| crystal | space group | theory | cell volume V [Å³] | number of atoms in the cell |
|---|---|---|---|---|
| GeSi2Ti2V | Cmmm | r²SCAN+rVV10 | 170.3 | 12 |